Simulation summary

hexagonal ScHfAu2Ga2 (space group P-6m2) / r2SCAN / states at the Fermi level: 0.49 per eV per atom
In1.75Ga5.25Te10 (space group R32), random alloy / r²SCAN+rVV10 / mean nearest neighbour distances (In–Ga): 2.61 Å / mean nearest neighbour distances (In–Te): 2.81 Å / mean nearest neighbour distances (Ga–Ga): 2.49 Å / mean nearest neighbour distances (Ga–Te): 2.65 Å
hexagonal Y4SiN3 (space group P63/mmc) / r2SCAN / interband ε2 (0.5 eV): 25 / interband ε2 (0.75 eV): 22 / interband ε2 (1 eV): 24 / interband ε2 (1.25 eV): 20 / interband ε2 (1.5 eV): 13 / interband ε2 (2 eV): 6.5
K3TaPo4 (space group I-43m) / r²SCAN+rVV10 shifted to the HSE06 gap / refractive index at long wavelengths: 2.59 / electronic permittivity: 6.72 / refractive index at 589 nm: 3.08 / onset of direct absorption at 1 per μm: 1.55 eV / calculated onset above band gap: 0.00 eV / onset of direct absorption at 10 per μm: 2.04 eV
orthorhombic HfIrGe (space group Pnma) / r2SCAN / elastic constant (C44): 98.2 GPa / elastic constant (C55): 110 GPa / elastic constant (C66): 102 GPa
CdAsP (space group I212121), (011) surface, ending in half a plane of Cd over As, from the bulk band edges / HSE06 / surface ionization energy: 4.38 eV
BaLaAuTe3 (space group Cmcm), holes / r²SCAN+SOC (remark: The undoped crystal's own electrons and holes change the coefficient by 10 μV/K or more up to 10¹⁸ per cm³ at 900 K, and the second set's often at heavier doping and lower temperature too. Those values hang on the gap, and on giving electrons and holes the same relaxation time. r2SCAN usually makes a gap too narrow. HSE06 gives these bands a gap of 1.17 eV) / highest power factor over relaxation time (300 K): 4.0 ×10¹⁰ W/(m K² s) / highest power factor over relaxation time (600 K): 12 ×10¹⁰ W/(m K² s) / highest power factor over relaxation time (900 K): 20 ×10¹⁰ W/(m K² s)
hexagonal TaNbV3Ge (space group P63mc) / r2SCAN / density: 9.25 g/cm³ / energy above competing phases: 56 meV/atom / cohesive energy: 5.66 eV/atom / states at Fermi level: 1.05 per eV per atom